Q: What does WC give for CuCo₂Sn₂ intermetallic (No. 51)?
A: The magnetic moment per formula unit is 0.45 μB.

Task: estimate the r²SCAN result for Ca2SBr2 (R-3m).
Answer: total magnetic moment per formula unit 0.00 μ_B

Task: estimate the PBEsol result for KLiTiCrSe₄ (No. 10) (remark: another spin order may be lower).
Answer: magnetic moment per formula unit 3.98 μB

Q: What does r2SCAN0 give for potassium fluorosilicate (No. 164)?
A: The magnetic moment is 0.00 μB per formula unit.

Q: What does r2SCAN+rVV10 give for Zr₅TlB₈Bi (No. 156)?
A: The total magnetic moment is 0.00 μB/formula unit.

Task: estimate the r²SCAN result for HoZr3Ir2 (Fd-3m) (remark: 4f moments left out).
Answer: total spin moment 0.00 μB/formula unit

Q: What does r²SCAN give for Be₂TeSe (No. 160)?
A: The net magnetic moment is 0.00 μB/formula unit.

Q: What does CAM-B3LYP give for chromium cadmium indium fluoride (CrCdInF₆) (No. 149) (remark: another spin order may be lower)?
A: The magnetic moment is 3.00 μB per formula unit.

Task: estimate the r2SCAN+rVV10 result for mercury cadmium telluride (HgCd₃Te₄) (No. 38).
Answer: net magnetic moment 0.00 μB per formula unit

Q: What does r2SCAN+U give for zinc scandium molybdenum oxide (ZnScMo₃O₈) (No. 9)?
A: The magnetic moment per formula unit is 0.00 μB.

Task: estimate the LDA result for CaNi2Si (P63/mmc).
Answer: magnetic moment 0.00 μB/formula unit

Q: What does r2SCAN+rVV10 give for Tl4CeBi3S8 (R-3m)?
A: The magnetic moment per formula unit is 0.00 μB.

Q: What does r²SCAN give for sodium hexafluoroantimonate (No. 14)?
A: The net magnetic moment is 0.00 μB per formula unit.

Q: What does r²SCAN give for NiPd5Hg4 (P4/mmm) (remark: the magnetic order is undecided)?
A: The magnetic moment is 1.18 μB per formula unit.

Task: estimate the r²SCAN result for LaPd₃Be₂ intermetallic (No. 191).
Answer: total spin moment 0.00 μB/formula unit

Task: estimate the PBE result for Ta₂WRuOs₄B₂ (No. 127).
Answer: net moment 0.00 μB/formula unit

Q: What does WC give for cobalt nickel boride (Co₃NiB₂) (No. 42) (remark: other calculations of this phase find no net moment)?
A: The total magnetic moment per formula unit is 2.59 μB.

Q: What does PBEsol give for Cs₂MnF₂Cl₄ (No. 139) (remark: other calculations of this phase find no net moment)?
A: The total spin moment is 3.00 μB/formula unit.

Task: estimate the PBE result for TiCu intermetallic (No. 194) (remark: another spin order may be lower).
Answer: total spin moment 0.87 μB/formula unit

Q: What does r2SCAN+U give for lithium yttrium molybdenum oxide (Li₃YMo₂O₆) (No. 12)?
A: The net moment per formula unit is 0.00 μB.

Q: What does LDA give for TaMnIr₂ intermetallic (No. 119) (remark: not the ground state)?
A: The magnetic moment per formula unit is 2.31 μB.

Task: estimate the r²SCAN result for Sc2Zr2Ta7C9 (P-1).
Answer: magnetic moment 0.00 μB per formula unit

Task: estimate the r2SCAN+rVV10 result for bismuth tellurochloride (No. 59).
Answer: total magnetic moment 0.00 μB per formula unit

Task: estimate the r²SCAN result for In₂TeSe₂ (No. 9).
Answer: total spin moment per formula unit 0.00 μB